Calculated properties

Formula & Space group & Case & Method & Remark & Result \\
\hline
amorphous As₁₆Sb₂₃Te₆₁ & - & - & r²SCAN+D3 & a learned potential made the glass & formation energy 0.043 eV/atom \\
LiZnGe & P-6m2 & - & DFT (r2SCAN) & - & L* 76; color coordinate a* 1; color parameter b* -4; C* value in CIELAB color space 4 \\
Y2Ir2O7 & Fd-3m & neutral O vacancy, site 48f at 0.41 0.12 0.12, O-rich & DFT (r2SCAN) & - & formation energy before relaxation 4.46 eV; change in total magnetization 0.1 Bohr magnetons \\
Hf2TiPd4As4 & Pm & - & DFT (r2SCAN) & - & Ti-site V_zz -1.29 ×10²¹ V/m²; quadrupole asymmetry parameter for titanium 0.48; Ti NQCC (absolute value) 7.71 MHz; highest-frequency Ti NQR line 1.61 MHz \\
tetragonal La₄Mg & I4/m, tetragonal & - & DFT (r2SCAN) & - & abs. cross section per particle volume (small sphere in water, 400–700 nm) 16 μm²/μm³; abs. cross section per particle volume (small sphere in water, 700–1350 nm) 3.2 μm²/μm³ \\
tetragonal Zr₂AuZn & P4/mmm, tetragonal & - & DFT (r2SCAN) & - & ρλ figure of merit along the worst transport axis 12.6 ×10⁻¹⁶ Ω m² \\
trigonal CsNaSiF₆ & P312, trigonal & - & r²SCAN+SOC & - & spin-orbit-induced spin splitting in the valence band 0.00 meV; conduction band spin-splitting energy 0.00 meV \\
rhombohedral Rb₃K₃MnBr₈ & R3̄m, rhombohedral & - & r²SCAN+U+rVV10 & - & shortest Mn–Br bond length 2.75 Å; shortest K–Br bond length 3.23 Å; shortest Rb–Br bond length 3.36 Å \\
trigonal BaCaMgCd₆P₆ & P312, trigonal & - & hybrid DFT (HSE06) & - & theoretical lowest direct bandgap 0.85 eV; theoretical E_g (with SOC) 0.82 eV \\
rhombohedral Cs₂KAl₃F₁₂ & R3̄m, rhombohedral & - & DFT (r2SCAN) & elastically unstable & elastic stiffness constant C11 114 GPa; elastic stiffness constant C12 37.2 GPa; elastic stiffness constant C13 21.7 GPa; elastic stiffness constant C33 57.5 GPa; elastic stiffness constant C44 -9.2 GPa; elastic stiffness constant C14 -5.9 GPa \\
rhombohedral RbAcSeS & R3m, rhombohedral & - & r²SCAN+rVV10 & - & 4p-projected electron count per Rb site in the occupied bands 6.0; occupied Rb 4p band centre relative to the VBM -10.10 eV; 6d-projected electron count per Ac site in the occupied bands 1.8; 5f-projected electron count per Ac site in the occupied bands 0.5; occupied Ac 5f band centre relative to the VBM -1.73 eV; 4p-projected electron count per Se site in the occupied bands 4.8 \\
tetragonal V₄RuRh₄ & I4/mmm, tetragonal & - & DFT (r2SCAN) & - & V-site V_zz -1.72 ×10²¹ V/m²; quadrupole asymmetry parameter for vanadium 0.02; V NQCC (absolute value) 2.16 MHz; highest-frequency V NQR line 0.462 MHz; Ru-site V_zz -6.06 ×10²¹ V/m²; quadrupole asymmetry parameter for ruthenium 0.08 \\